Calculated properties

- YCoRuGe2 (I-4m2): r²SCAN ΔEf -0.64 eV/atom
- K6MgS4 (P63mc): r²SCAN+rVV10 CBM effective mass 0.48 m_0
- monoclinic Cu1 Te4 V2 (Pm): r²SCAN d ln M/d ln V 0.46, bulk modulus 50.4 GPa
- monoclinic Se1 Sr4 Te3 (010) surface (P2/c), Sr2TeSe-terminated, with Sr2Te2 beneath, from the bulk band edges: HSE E_vac − E_VBM 4.75 eV
- Sc2Pt2Al3Si (Cm): r²SCAN elastic stiffness C11 255 GPa, elastic stiffness C12 72.9 GPa, elastic stiffness C13 75.4 GPa, elastic stiffness C22 251 GPa, elastic stiffness C23 118 GPa, elastic stiffness C33 182 GPa
- cubic Ru1 Sb1 Ta1 (F-43m): r²SCAN max. EO coefficient rij 1.77 pm/V, largest product of the cubed refractive index and the Pockels coefficient 131 pm/V, maximum n³r/ε with ε along the applied field 4.41 pm/V, refr. index 4.199
- MgMnF6 (Fm-3m), spins 90° spiral: r²SCAN magnetic moment per atom 0.00 μB/atom
- Mn2AlSi (I4/mmm): r²SCAN principal component of the electric field gradient at the manganese site 4.96 ×10²¹ V/m², ηQ(Mn) 0.00, magnitude of e²qQ/h at the Mn site 39.6 MHz, highest Mn NQR frequency 11.9 MHz, principal component of the electric field gradient at the aluminum site -2.04 ×10²¹ V/m², ηQ(Al) 0.00
- Y2ZnPtO6 (P21/c): r²SCAN shifted to the HSE06 gap principal refractive index at 589 nm (axis inclined 46° to c) 2.27, index of refraction at 589 nm along a principal axis tilted 11° from a 2.30, refractive index at 589 nm for light polarized along b 2.34
- monoclinic Bi1 S2 Zr1 (C2/c): r²SCAN average QTAIM atomic volume of Bi 33.3 Å³, average QTAIM atomic volume of Zr 12.8 Å³, average QTAIM atomic volume of S 26.0 Å³
- hexagonal Fe6 Nb1 P4 (P-6m2): r²SCAN + spin-orbit coupling orbital moment per Nb atom (M ∥ a) -0.002 μ_B
- Pd3B/c-BN (110) stack: r²SCAN specific interface energy γi 3.84 J m-2
- monoclinic Au6 Ba2 Sb1 Sn1 (C2/m): r²SCAN density of states at the Fermi energy 0.36 per eV per atom
- monoclinic Mg5 Zr7 (Cm): r²SCAN G 30.7 GPa, Young modulus 79.7 GPa, Poisson's ratio ν 0.30, density 4.60 g/cm^3, bulk modulus 66.2 GPa, AU 1.3
- rhombohedral Cu1 S3 Sb1 (01-12) surface (R-3), S-terminated, with Sb beneath: r²SCAN+rVV10 specific surface energy 0.41 J m-2
- tetragonal Bi4 In5 Sn1 (P4/mmm): r²SCAN+rVV10 density 8.85 g/cm^3
- cubic BAs, vacancy–H defect pair (V(As)–H(i)): HSE (remark: v_As–H_i(0) can rearrange into a lower defect; v_As–H_i can rearrange into a lower defect) defect magnetic moment μ in the q = 0 state 0 μ_B
- orthorhombic Ga4 Mo1 Ti3 (Pmn21): r²SCAN average Ti Bader charge 1.07 e, average Mo Bader charge -0.29 e, average Ga Bader charge -0.73 e
- cubic Au1 Mn5 S8 (F-43m): r²SCAN interband ε2 at 0.5 eV 35, interband ε2 at 0.75 eV 12, interband ε2 at 1 eV 5.6, interband ε2 at 1.25 eV 9.1, interband ε2 at 1.5 eV 11, interband ε2 at 2 eV 8.2
- alpha-LiUO2(PO4): r²SCAN mh* at 6° from [1−10] 8.1 m_0, hole eff. mass (33° from a) 8.8 m_0, mh* at 19° from [101] 21 m_0
- tetragonal B2 Cr1 Mg2 Rh5 (P4/mbm), neutral Mg vacancy, Mg-rich conditions: r²SCAN E_f (unrelaxed) 3.24 eV, change in total magnetic moment 0.0 μ_B
- Fe2SiSe (Cmcm): r²SCAN magnetic moment per atom 0.94 μB/atom
- cubic Pd7 Se4 (P-43m): r²SCAN ΔEf -0.12 eV/atom
- Hf2V3Ge (P63/mmc): r²SCAN θCW -419 K
- rhombohedral Mo4 V1 (R-3m): BLYP calculated band gap 0.00 eV
- orthorhombic La2 Pd1 Zn5 (Cmcm): r²SCAN maximum ρλ over the transport axes 31.4 ×10⁻¹⁶ Ω m²
- Pb2TeBr2 (P-3m1): r²SCAN+rVV10 mean atomic volume 34.8 A^3/atom
- monoclinic Mo1 Pt6 V1 (C2/m): r²SCAN magnitude of ms(V) with SOC 1.62 μ_B
- PtNi2Ga (I-4m2): r²SCAN (remark: without LO-TO splitting) highest phonon wavenumber at q = 0 (without LO–TO splitting) 244 cm^-1
- Mn5Ga2Al (I4/mmm): r²SCAN average QTAIM atomic volume of Mn 13.8 Å³, average QTAIM atomic volume of Ga 15.4 Å³, average QTAIM atomic volume of Al 12.5 Å³
- orthorhombic N1 Sc2 Zr1 (Immm): r²SCAN (remark: elastically unstable) elastic stiffness C44 80.8 GPa, elastic stiffness C55 -9.1 GPa, elastic stiffness C66 78.5 GPa
- CdMo on amorphous ZrO2: r²SCAN (remark: a learned potential made the glass) work function of the separated electrode 3.843 eV, ideal work of separation with unrelaxed surfaces 0.788 J m-2